Li2AgNbS4 (P-42m) by GGA-PBE => conventional cell volume (8 atoms) 225.0 Å³, volume per atom 28.12 Å³
tetragonal NiPd2F6 (nickel palladium fluoride) (#136) by r2SCAN+U => conventional cell volume (18 atoms) 234.9 Å³
orthorhombic Cu2SiS3 (#36) by r²SCAN => conventional cell volume 418.7 Å³, number of atoms in the cell 24, volume per atom 17.45 Å³
monoclinic TaPt2S5Te (#8) by r2SCAN+D3(BJ) => conventional cell volume (18 atoms) 371.1 Å³, volume per atom 20.61 Å³
2H-CuGaO2 (P63/mmc) by WC => conventional cell volume 89.25 Å³, number of atoms in the cell 8
hexagonal Fe6GaGe (iron gallium germanide) (#187) by r²SCAN => conventional cell volume 97.81 Å³, number of atoms in the cell 8
tetragonal Ni10Pd5In5N3 (nickel palladium indium nitride) (#123) by r²SCAN => conventional cell volume 293.9 Å³, number of formula units Z 1
orthorhombic Ta-Mo-Ir-Pt compound TaMoIrPt (#47) by optB88-vdW => conventional cell volume (4 atoms) 62.87 Å³
orthorhombic WCoB (tungsten cobalt boride) (#62) by r²SCAN => conventional cell volume (Z = 4) 121.0 Å³
Ba2BiTaS6 (Fm-3m) by MACE-MPA-0 (machine-learned potential) => conventional cell volume 1103 Å³, number of formula units Z 4, volume per atom 27.57 Å³
tetragonal Sc5SiTe4 (#87) by r²SCAN => conventional cell volume (20 atoms) 493.6 Å³, volume per atom 24.68 Å³
trigonal In2SeS (#164) by PBE+D4 => conventional cell volume 223.4 Å³, number of formula units Z 2, volume per atom 27.92 Å³
rhombohedral La4Ir2Te (lanthanum iridium telluride) (#166) by r2SCAN+rVV10 => conventional cell volume (hexagonal axes) 657.7 Å³, number of formula units Z 3
rhombohedral Ti2NSb (#160) by vdW-DF3-opt1 => conventional cell volume (hexagonal axes) 171.5 Å³, number of formula units Z 3
Zn5CdGeO8 (Immm) by rSCAN => conventional cell volume 323.3 Å³, number of atoms in the cell 30
orthorhombic NaLi5B2N4 (#65) by r²SCAN => conventional cell volume 239.0 Å³, number of formula units Z 2, volume per atom 9.960 Å³
trigonal Ba4Sc14Zr7C14 (barium scandium zirconium carbide) (#147) by r²SCAN => conventional cell volume 835.0 Å³, number of formula units Z 1, volume per atom 21.41 Å³
Ti2CSb (R-3m) by GGA-PBEsol => conventional cell volume (hexagonal axes) 177.6 Å³, number of atoms in the cell 12
tetragonal Hf-Nb-Ir-Bi compound Hf4NbIrBi2 (#140) by r2SCAN+rVV10 => conventional cell volume (Z = 4) 670.7 Å³
NaCl-type HfC by GGA-PBEsol => conventional cell volume 97.92 Å³, number of atoms in the cell 8
tetragonal EuNi2P2 (europium nickel phosphide) (#139) by GGA-PBE => conventional cell volume 148.0 Å³, number of atoms in the cell 10
orthorhombic ZrPdGe (zirconium palladium germanide) (#62) by r²SCAN => conventional cell volume (12 atoms) 205.6 Å³, volume per atom 17.13 Å³
monoclinic Pd-Zn compound PdZn2 (#12) by MACE-MPA-0 (machine-learned potential) => conventional cell volume (Z = 4) 173.6 Å³, volume per atom 14.47 Å³
N (C2/c) by r2SCAN+D3(BJ) => conventional cell volume 157.2 Å³, number of atoms in the cell 8
trigonal Ba3Zr2PbO9 (barium zirconium lead oxide) (#164) by HSE => conventional cell volume (15 atoms) 224.4 Å³
orthorhombic Eu-Ni-In compound EuNiIn4 (#63) by r²SCAN => conventional cell volume (24 atoms) 544.8 Å³
rhombohedral In3GaAlP5 (indium gallium aluminum phosphide) (#160) by GGA-PBEsol => conventional cell volume (hexagonal axes) 698.6 Å³, number of atoms in the cell 30
rhombohedral LiRhSe2 (lithium rhodium selenide) (#160) by GGA-PBEsol => conventional cell volume (hexagonal axes) 233.7 Å³, number of atoms in the cell 12
monoclinic MgZn7O8 (magnesium zinc oxide) (#8) by GGA-PBEsol => conventional cell volume 379.4 Å³, number of formula units Z 2
monoclinic LaGeS3 (#14) by r²SCAN => conventional cell volume 482.4 Å³, number of formula units Z 4
hexagonal Ti-Al compound TiAl (#187) by PET-OMAD-S (machine-learned potential) => conventional cell volume (Z = 1) 32.07 Å³
monoclinic Ag3NbS2TeSe (#8) by SevenNet-0 (machine-learned potential) => conventional cell volume 479.1 Å³, number of formula units Z 2